{"compound": "Ba2FeCu3Ga10", "space_group": "Cm", "method": "GGA-PBEsol", "average distance d_avg from Fe to the 7 nearest atoms [Å]": 2.427, "average distance d_avg from Cu to the 7 nearest atoms [Å]": 2.517}